{"formula": "Cu14AuZn", "sg": "Amm2", "xc": "r2SCAN meta-GGA", "Cu-3d N(EF) per eV per Cu atom": 0.094, "Au-5d N(EF) per eV per Au atom": 0.084, "Zn-3d N(EF) per eV per Zn atom": 0.007}
{"formula": "α-zinc pyrovanadate", "case": "Co at the vanadium position (Co_V)", "xc": "r²SCAN, against HSE06's band edges", "depth of the donor charge transition level from the CBM [eV]": 3.16, "acceptor energy level EA measured from the top of the valence band [eV]": 1.65, "distance of the deepest charge transition level from the closer band edge [eV]": 1.65}
{"formula": "melilite-type Ca2BeSi2O7(110)", "case": "top layer Ca, then 2 O, from the bulk band edges", "xc": "HSE06 hybrid DFT", "VBM depth below vacuum [eV]": 6.85}
{"formula": "Ca2ScHfBi4", "sg": "P2/m", "xc": "r²SCAN+rVV10", "stiffness matrix element C46 [GPa]": 18.1}
{"formula": "Ti4SnGeC2", "sg": "P-6m2", "xc": "r2SCAN meta-GGA", "stiffness matrix element C11 [GPa]": 295, "stiffness matrix element C12 [GPa]": 85.6, "stiffness matrix element C13 [GPa]": 86.1, "stiffness matrix element C33 [GPa]": 298, "stiffness matrix element C44 [GPa]": 114}
{"formula": "NaAuH2S2", "sg": "Pm", "xc": "GW (G0W0 from PBEsol)", "calculated Eg^dir [eV]": 2.136}
{"formula": "corundum-type chromia", "xc": "vdW-DF2", "unit-cell parameter a [Å]": 5.051, "cell length c [Å]": 13.976, "experiment": "a = 4.951, c = 13.566 Å"}
{"formula": "ScAl5N6", "sg": "P3m1", "xc": "DFT (PBEsol)", "average electron effective mass [m₀]": 0.97}
{"formula": "K2MnH5", "sg": "P4/mmm", "xc": "r2SCAN meta-GGA", "largest on-site spin moment (sphere-integrated) [Bohr magnetons]": 2.83}
{"formula": "Ti3PdC2", "sg": "P6_3/mmc", "xc": "r²SCAN with the coupling to phonons", "γ (r2SCAN, with SOC correction if any) [mJ/(mol K²)]": 17.27}
{"formula": "C9H9NNaO7PS", "sg": "P-1", "xc": "HSE06 hybrid DFT", "calculated direct band gap [eV]": 2.78, "calculated band gap in the presence of spin-orbit coupling [eV]": 2.76}
{"formula": "ZnSnAs2", "sg": "R3m", "xc": "r²SCAN+rVV10", "bulk-to-shear modulus ratio": 1.88, "longitudinal sound velocity vL [km s⁻¹]": 4.36, "shear-wave speed cs [km s⁻¹]": 2.44, "vm [km s⁻¹]": 2.71, "Debye temperature [K]": 276, "theoretical minimum κL [W/m·K]": 0.60, "experiment": "ZnSnAs2 (I-42d): transverse speed of sound 2.49 km/s; ZnSnAs2 (chalcopyrite, I-42d): Debye temperature 271 K"}
{"formula": "Ge3Si13", "sg": "P1", "case": "holes", "xc": "HSE06 with spin–orbit coupling", "peak relaxation-time-normalized power factor at 300 K [×10¹⁰ W/(m K² s)]": 11, "peak relaxation-time-normalized power factor at 600 K [×10¹⁰ W/(m K² s)]": 34, "peak relaxation-time-normalized power factor at 900 K [×10¹⁰ W/(m K² s)]": 58}
{"formula": "Cu2Cr3SnS8", "sg": "R-3m", "xc": "r2SCAN meta-GGA", "vib. free energy (50 K) [meV/atom]": 43, "vib. free energy (100 K) [meV/atom]": 41, "vib. free energy (200 K) [meV/atom]": 28, "vib. free energy (298 K) [meV/atom]": 5, "vib. free energy (600 K) [meV/atom]": -105, "vib. free energy (1000 K) [meV/atom]": -310}
{"formula": "PdRh2Te6", "sg": "C2/m", "xc": "HSE06 hybrid DFT", "calculated VBM–CBM gap [eV]": 0.00}
{"formula": "VSbF10", "sg": "P-1", "xc": "r²SCAN+rVV10", "Sb NQCC (absolute value) [MHz]": 106, "frequency of the uppermost Sb NQR line [MHz]": 29.7}
{"formula": "Sc3Pd4Ag", "sg": "R-3m", "xc": "r2SCAN meta-GGA", "ε2 at 3 eV excluding the intraband (Drude) term": 9.1, "ε2 at 5 eV excluding the intraband (Drude) term": 11}
{"formula": "SrMg2S3", "sg": "P-3m1", "case": "H in an interstitial position (H_i), in the growth that favours it most", "xc": "r²SCAN with HSE06 band edges", "formation energy in the +1 charge state with the Fermi level at the valence band maximum [eV]": -0.13, "formation energy in the 0 charge state with the Fermi level at the valence band maximum [eV]": 2.77, "formation energy in the -1 charge state with the Fermi level at the valence band maximum [eV]": 4.04}
{"formula": "Ba2Ti3Se8", "sg": "C2/m", "xc": "HSE06 hybrid DFT", "calculated VBM–CBM gap [eV]": 1.10}
{"formula": "SnSiP3", "sg": "Pnma", "xc": "r²SCAN with spin–orbit coupling", "remark": "The undoped crystal's own electrons and holes change the coefficient by 10 μV/K or more up to 10²¹ per cm³ at 300 K, up to 10²¹ at 600 K and up to 10²¹ at 900 K, and the second set's often at heavier doping and lower temperature too. Those values, of which some even have their sign reversed, hang on the overlap, and on giving electrons and holes the same relaxation time. r2SCAN can close a real gap. HSE06 gives these bands no gap", "undoped thermopower at 300 K with ∇T along a [μV/K]": 8, "undoped thermopower at 600 K with ∇T along a [μV/K]": 12, "undoped thermopower at 900 K with ∇T along a [μV/K]": 16, "undoped b-axis Seebeck coefficient at 300 K [μV/K]": -7, "undoped b-axis Seebeck coefficient at 600 K [μV/K]": -13, "undoped b-axis Seebeck coefficient at 900 K [μV/K]": -18}
{"formula": "BaCaHgP2", "sg": "Cmc2_1", "xc": "AM05", "hole effective mass (harmonic mean over directions) [m₀]": 0.236}
{"formula": "Fe2PtPd", "sg": "P4/mmm", "case": "+1.6% biaxial strain in the (001) plane", "xc": "DFT (PBEsol)", "DOS near EF (about ±0.2 eV) [states/eV per atom]": 0.693, "average vF [10⁵ m/s]": 4.331, "spin polarization near EF [%]": -50.50, "maximum site-projected spin moment [Bohr magnetons]": 2.967, "E_strain [meV/atom]": 5.534, "mean in-plane normal stress in the tension-positive convention [GPa]": 4.084}
{"formula": "Tl2BaTa2O7", "sg": "I4/mmm", "xc": "HSE06 hybrid DFT", "calculated direct band gap [eV]": 3.60, "calculated band gap in the presence of spin-orbit coupling [eV]": 2.98, "calculated direct gap Eg,dir with spin-orbit coupling included [eV]": 3.57}
{"formula": "CeZrPd2Sb2", "sg": "C2/m", "case": "+3% uniaxial strain along [11-20]", "xc": "mBEEF", "magnetic moment [μ_B/atom]": 0.00}
{"formula": "Bi2Ti2O7", "sg": "Fd-3m", "xc": "r2SCAN meta-GGA", "Vzz at the Bi nucleus [×10²¹ V/m²]": -29.2, "Bi-site field-gradient asymmetry parameter": 0.00, "Bi NQCC (absolute value) [MHz]": 298, "frequency of the uppermost Bi NQR line [MHz]": 49.6, "Vzz at the Ti nucleus [×10²¹ V/m²]": 2.70, "Ti-site field-gradient asymmetry parameter": 0.00}
{"formula": "HfCoCu", "sg": "Cmcm", "xc": "r2SCAN meta-GGA", "spectral width of the hyperbolic regime [eV]": 0.00, "⟨ε2^inter⟩ (800–2500 nm)": 38}
{"formula": "(C3H5ON2)(NO3)", "sg": "Cc", "xc": "r²SCAN+rVV10", "bulk-to-shear modulus ratio": 1.99, "longitudinal sound velocity vL [km s⁻¹]": 4.42, "shear-wave speed cs [km s⁻¹]": 2.42, "vm [km s⁻¹]": 2.70, "Debye temperature [K]": 387, "theoretical minimum κL [W/m·K]": 1.2}
{"formula": "TaVMn4", "sg": "F-43m", "xc": "r2SCAN meta-GGA", "largest on-site spin moment (sphere-integrated) [Bohr magnetons]": 2.48}
{"formula": "CuAl", "sg": "C2/m", "xc": "r2SCAN meta-GGA", "B0 [GPa]": 131}
{"formula": "Sr2HgP2", "sg": "Cmc21", "xc": "r²SCAN+rVV10", "average electron effective mass [m₀]": 0.19}
{"formula": "rhombohedral Pt2Te3 (0001) on orthorhombic BaCl2 (001)", "xc": "r²SCAN+rVV10", "remark": "this method failed a lab check: work of separation", "separation work [J/m2]": 0.26}
{"formula": "Ba2YTaO6", "sg": "I4/m", "case": "O vacancy, site 4e at 0 0 0.26", "xc": "r²SCAN with HSE06 band edges", "remark": "further charges may be stable", "zero-phonon line for hole capture in charge state +1 [eV]": 3.50, "average vibrational quantum for hole capture by a center of charge +1 [meV]": 51, "emission peak energy for radiative hole capture in charge state +1 [eV]": 2.54}